Calculated properties

r2SCAN gives Ca$_3$Cu$_9$Al$_2$ [Immm, no. 71] a Ca 3d projected DOS at the Fermi level (states/eV per Ca atom) of 0.35, a Cu 3d projected DOS at the Fermi level (states/eV per Cu atom) of 0.096 and an Al 3p projected DOS at the Fermi level (states/eV per Al atom) of 0.80.
r2SCAN gives Sc$_6$Sb$_3$TeSe$_2$ [C2/m, no. 12] a Sc 3d projected DOS at the Fermi level (states/eV per Sc atom) of 0.85, a Sb 5s projected DOS at the Fermi level (states/eV per Sb atom) of 0.004, a Sb 5p projected DOS at the Fermi level (states/eV per Sb atom) of 0.083, a Te 5s projected DOS at the Fermi level (states/eV per Te atom) of 0.007, a Te 5p projected DOS at the Fermi level (states/eV per Te atom) of 0.079 and a Se 4p projected DOS at the Fermi level (states/eV per Se atom) of 0.047.
r2SCAN predicts that Ca8Pt2Sb [C2/m] has a Ca 3d projected DOS at the Fermi level (states/eV per Ca atom) of 0.42, a Pt 5d projected DOS at the Fermi level (states/eV per Pt atom) of 0.083, a Sb 5s projected DOS at the Fermi level (states/eV per Sb atom) of 0.018 and a Sb 5p projected DOS at the Fermi level (states/eV per Sb atom) of 0.16.
r2SCAN predicts that Zr$_{10}$NiSnSb$_4$ [I422, no. 97] has a Zr 4d projected DOS at the Fermi level (states/eV per Zr atom) of 0.86, a Ni 3d projected DOS at the Fermi level (states/eV per Ni atom) of 0.79, a Sn 5s projected DOS at the Fermi level (states/eV per Sn atom) of 0.012, a Sn 5p projected DOS at the Fermi level (states/eV per Sn atom) of 0.18, a Sb 5s projected DOS at the Fermi level (states/eV per Sb atom) of 0.009 and a Sb 5p projected DOS at the Fermi level (states/eV per Sb atom) of 0.078.